First-principles data

Formula; Space group; Theory; Result
BaNp(PO₄)₂; C2/c, no. 15; DFT-r2SCAN; distance to the next valence band of its spin 0.00 eV
C₁₄H₁₈CuN₄O₁₄; P1̄, no. 2; r2SCAN+rVV10; "distance to the next valence band of its spin 0.84 eV; distance to the valence top of the other spin 0.48 eV"
LiMnPaSe₄; Imma, no. 74; r2SCAN+rVV10; distance to the next valence band of its spin 0.00 eV
CaCu₂F₆; I4/mmm, no. 139; DFT-r2SCAN; distance to the next valence band of its spin 0.00 eV